In₄Ag₃Ni₅ (P3m1, No. 156), +1.5% uniaxial strain along [11-20] by r²SCAN => cell volume per atom 15.5 Å^3/atom